When MoP$_{3}$O$_{9}$ (Cc, No. 9) is calculated with the RPA on the spins' coupling (on r2SCAN+U's orbitals) (remark: too small to rank the orders), the RPA energy gain of ferromagnetic over antiparallel alignment is -1 meV per magnetic atom.